DFT results

The point defect $\mathrm{Vac_{Ge}}$ in FeSi-type GeRu was studied in r2SCAN with HSE06 band edges, where its zero phonon line (electron capture at charge 0) equals 0.36 eV, its relaxation energy (electron capture at charge 0) equals 0.03 eV, its emission peak if radiative (electron capture at charge 0) equals 0.34 eV and its emission width at 300 K (electron capture at charge 0) equals 0.09 eV.
Within hybrid DFT (HSE06), wolframite-type GaTaO4 [P2/c] (+2% biaxial strain in the (001) plane) (remark: doubtful) is found to have a hole mass (harmonic mean over directions) of 1.388 m_e.
orthorhombic B$_{2}$Li$_{4}$O$_{6}$Yb [Pnnm] was studied in DFT (r2SCAN), where its field gradient Vzz (B) equals 2.65 ×10²¹ V/m², its field gradient's asymmetry (B) equals 0.09, its quadrupole coupling size (B) equals 2.61 MHz and its highest NQR line (B) equals 1.30 MHz.
Within r2SCAN with HSE06 band edges, the point defect $\mathrm{H_{i}}$ in CaFe2O4-type CaCo$_{2}$O$_{4}$ is found to have a zero phonon line (hole capture at charge 0) of 2.09 eV, a relaxation energy (hole capture at charge 0) of 0.34 eV, a mean phonon energy (hole capture at charge 0) of 54 meV, a lower bound on the Huang Rhys factor (hole capture at charge 0) of 6.2, a classical barrier to nonradiative capture (hole capture at charge 0) of 2.27 eV and an emission peak if radiative (hole capture at charge 0) of 1.75 eV.
tetragonal Y$_{2}$Co$_{3}$RuSi$_{4}$ (yttrium cobalt ruthenium silicide) [P-4m2] was studied in PET-OMat-S (machine-learned potential), where its volume equals 15.2 Å³ per atom.
trigonal USnCl$_{6}$ (uranium tin chloride) [P-31c] was studied in r2SCAN+U, where its electrons per atom (filled shells, Cl 3p) equals 5.3 and its band centre from the valence band top (filled shells, Cl 3p) equals -2.79 eV.
Within DFT (r2SCAN), the random-alloy phase of Al$_{0.75}$Ti$_{0.25}$B$_{2}$ [P6/mmm] is found to have a volume of 8.4 Å³ per atom.
trigonal AsGeInS [P3m1] (temperature: 600 K) was studied in r2SCAN+rVV10, where its lattice thermal conductivity (a) equals 9.2 W/(m K), its lattice thermal conductivity (b) equals 9.2 W/(m K) and its lattice thermal conductivity (c) equals 1.0 W/(m K).
trigonal Hf$_{2}$Ni$_{3}$CuAl$_{2}$ intermetallic [P3m1] was studied in DFT (r2SCAN), where its calculated band gap equals 0.00 eV.
triclinic Ga$_{11}$NO$_{15}$ [P1] was studied in r2SCAN shifted to the HSE06 gap, where its refractive index at long wavelengths equals 1.91, its electronic permittivity equals 3.66, its refractive index at 589 nm equals 1.95, its birefringence at long wavelengths equals 0.028, its birefringence at 589 nm equals 0.026 and its Abbe number equals 38.
trigonal Ca$_{2}$MnO$_{3}$ (calcium manganese oxide) [P-3m1] was studied in r2SCAN+U, where its magnetic moment equals 0.00 μB per atom.
chromium on an indium arsenide (100) substrate was studied in DFT (r2SCAN), where its interface energy equals 1.41 J/m².
hexagonal Au$_{7}$Ga$_{3}$ intermetallic [P6$_{3}$mc] was studied in DFT (r2SCAN), where its interband ε2 (0.5 eV) equals 96, its interband ε2 (0.75 eV) equals 56, its interband ε2 (1 eV) equals 47, its interband ε2 (1.25 eV) equals 41, its interband ε2 (1.5 eV) equals 35 and its interband ε2 (2 eV) equals 24.
Within DFT (r2SCAN), tetragonal VCuSn$_{4}$ intermetallic [P4/mcc] is found to have a formation energy of 0.07 eV per atom.
Within hybrid DFT (HSE06), rhombohedral AuCrSe$_{2}$ (gold chromium selenide) [R3m] is found to have an electron effective mass of 0.31 electron masses.
Within DFT (r2SCAN), antifluorite GeMg$_{2}$ is found to have a highest polar longitudinal frequency of 270 cm-1.
monoclinic Cu$_{2}$O$_{3}$Si [C2] was studied in DFT (r2SCAN), where its density equals 4.59 g/cm³, its energy above competing phases equals 77 meV/atom and its cohesive energy equals 5.19 eV/atom.
NaRu2(P2O7)2 [P-1] was studied in hybrid DFT (HSE06), where its calculated gap of one spin equals 3.87 eV.
Within r2SCAN + SOC, holes in Ca5Al6O14 [Cmc21] (remark: The holes are so heavy that they may hop rather than move in bands, which the calculation assumes) is found to have a Seebeck coefficient at 900 K (doping 1e+18 per cm³) of 866 μV/K, a Seebeck coefficient at 900 K (doping 1e+19 per cm³) of 668 μV/K, a Seebeck coefficient at 900 K (doping 1e+20 per cm³) of 469 μV/K and a Seebeck coefficient at 900 K (doping 1e+21 per cm³) of 272 μV/K.
The neutral point defect $\mathrm{Vac_{Se}}$ in rhombohedral As$_{2}$Ca$_{2}$Cd$_{2}$Se$_{2}$Yb [R-3m] was studied in DFT (r2SCAN), where its change of the net moment by a vacancy equals 0.00 μB.
Within DFT (r2SCAN), cubic Ni$_{2}$IrGa intermetallic [F-43m] is found to have a sizes of spin moments (with spin-orbit coupling, Ir) of 0.24 μB and a net spin moment (with spin-orbit coupling) of 1.16 μB per formula unit.
The point defect $\mathrm{Vac_{La}}$ in tetragonal LaOPZn [P4/nmm] (at the defect's most favorable μ limit) was studied in r2SCAN with HSE06 band edges, where its formation energy with Fermi level at valence band top (charge 0) equals 6.13 eV, its formation energy with Fermi level at valence band top (charge -1) equals 6.15 eV, its formation energy with Fermi level at valence band top (charge -2) equals 6.22 eV and its formation energy with Fermi level at valence band top (charge -3) equals 6.38 eV.
Within DFT (r2SCAN), GdNi4B [P6/mmm] is found to have an electrons per atom (filled shells, B 2p) of 2.7 and a band centre from the Fermi level (filled shells, B 2p) of -4.48 eV.
Within DFT (r2SCAN), a (100) slab of tetragonal Ta [P-42$_{1}$m] (Ta-terminated, with 2 Ta beneath) is found to have a surface energy of 2.85 J/m². When Ta (phase not stated) is measured, the mean surface energy is 2.5 J/m² (at melting point).